At the r2SCAN+rVV10 level, InAl3Sb4 (P-43m) shows an average linear thermal expansivity at T = 300 K of 4.7 ppm/°C, an average linear thermal expansion coefficient between 300 and 1000 K of 5.3 ppm/°C, a fully quasi-harmonic thermal expansion coefficient at 300 K of 4.8 ppm/°C, an average Gruneisen parameter at 300 K of 0.61, a thermal pressure coefficient γV at 300 K of 0.76 MPa/K and a relative volume increase due to zero-point motion of 0.35 % of volume.
At the r2SCAN meta-GGA level, Ba3Y2Cu2PtO10 (#12) shows an average linear thermal expansivity at T = 300 K of 10.6 ppm/°C, an average linear thermal expansion coefficient between 300 and 1000 K of 11.7 ppm/°C, a fully quasi-harmonic thermal expansion coefficient at 300 K of 11.2 ppm/°C, an average Gruneisen parameter at 300 K of 1.49, a thermal pressure coefficient γV at 300 K of 3.5 MPa/K and a relative volume increase due to zero-point motion of 0.64 % of volume.
According to r2SCAN meta-GGA, delta′-Ti2N (I41/amd) has an average linear thermal expansivity at T = 300 K of 5.1 ppm/°C, an average linear thermal expansion coefficient between 300 and 1000 K of 6.3 ppm/°C, a fully quasi-harmonic thermal expansion coefficient at 300 K of 5.2 ppm/°C, an average Gruneisen parameter at 300 K of 1.11, a thermal pressure coefficient γV at 300 K of 2.8 MPa/K and a relative volume increase due to zero-point motion of 0.58 % of volume.
At the r2SCAN meta-GGA level, rock-salt TaC (Fm-3m) shows an average linear thermal expansivity at T = 300 K of 6.0 ppm/°C, an average linear thermal expansion coefficient between 300 and 1000 K of 7.1 ppm/°C, a fully quasi-harmonic thermal expansion coefficient at 300 K of 6.2 ppm/°C, an average Gruneisen parameter at 300 K of 2.14, a thermal pressure coefficient γV at 300 K of 6.0 MPa/K and a relative volume increase due to zero-point motion of 0.52 % of volume. When it is measured, the linear thermal expansion coefficient is 6.7 10⁻⁶/K (ceramic, mean up to this temperature).
At the r2SCAN meta-GGA level, YRh4B4 (P42/nmc) shows an average linear thermal expansivity at T = 300 K of 8.0 ppm/°C, an average linear thermal expansion coefficient between 300 and 1000 K of 9.2 ppm/°C, a fully quasi-harmonic thermal expansion coefficient at 300 K of 8.3 ppm/°C, an average Gruneisen parameter at 300 K of 1.90, a thermal pressure coefficient γV at 300 K of 5.7 MPa/K and a relative volume increase due to zero-point motion of 0.63 % of volume.
At the r2SCAN meta-GGA level, wolframite-type GaTaO4 shows an average linear thermal expansivity at T = 300 K of 5.0 ppm/°C, an average linear thermal expansion coefficient between 300 and 1000 K of 6.4 ppm/°C, a fully quasi-harmonic thermal expansion coefficient at 300 K of 5.1 ppm/°C, an average Gruneisen parameter at 300 K of 1.13, a thermal pressure coefficient γV at 300 K of 3.3 MPa/K and a relative volume increase due to zero-point motion of 0.64 % of volume.
According to r2SCAN meta-GGA, Zn3WN4 (Pmn21) has an average linear thermal expansivity at T = 300 K of 5.3 ppm/°C, an average linear thermal expansion coefficient between 300 and 1000 K of 6.7 ppm/°C, a fully quasi-harmonic thermal expansion coefficient at 300 K of 5.4 ppm/°C, an average Gruneisen parameter at 300 K of 0.99, a thermal pressure coefficient γV at 300 K of 2.5 MPa/K and a relative volume increase due to zero-point motion of 0.67 % of volume.